We ran DFT-r2SCAN on Cs2SnF6 in Fm-3m and found that its theoretical Eg^dir is 6.78 eV.